| Formula | Symmetry | Functional | Remark | Result |
|---|---|---|---|---|
| AgCd₂AlTe₄ | I-42m | r2SCAN and r2SCAN+rVV10 | signs depend on the cell's orientation | r41 (ionic) 1.16 pm/V; r63 (ionic) 0.52 pm/V |
| PrP₃O₉·3H₂O | P-6 | r2SCAN meta-GGA | signs depend on the cell's orientation | r22 (ionic) 0.62 pm/V; r11 (ionic) 0.34 pm/V |
| InAlN₂ | Pmc2₁ | r2SCAN meta-GGA | signs depend on the cell's orientation | r13 (ionic) 0.86 pm/V; r33 (ionic) -1.46 pm/V; r51 (ionic) 0.38 pm/V; r23 (ionic) 0.76 pm/V; r42 (ionic) 0.55 pm/V |
| P2O5 | Fdd2 | r2SCAN meta-GGA | signs depend on the cell's orientation | r42 (ionic) -1.24 pm/V; r51 (ionic) -1.07 pm/V; r33 (ionic) -0.44 pm/V; r13 (ionic) 0.37 pm/V; r23 (ionic) 0.18 pm/V |
| Ba₂GeTe₂F₂ | P-4m2 | r2SCAN and r2SCAN+rVV10 | signs depend on the cell's orientation | r13 (ionic) -6.55 pm/V; r51 (ionic) 0.00 pm/V |
| Cu₂ZnZrS₄ | I-42m | r2SCAN meta-GGA | signs depend on the cell's orientation | r41 (ionic) -1.33 pm/V; r63 (ionic) -0.47 pm/V |
| MoN₂ | P-6m2 | r2SCAN meta-GGA | signs depend on the cell's orientation | r22 (ionic) -0.01 pm/V |
| Ge₃N₄ | I-43d | r2SCAN meta-GGA | signs depend on the cell's orientation | r41 (ionic) -0.06 pm/V |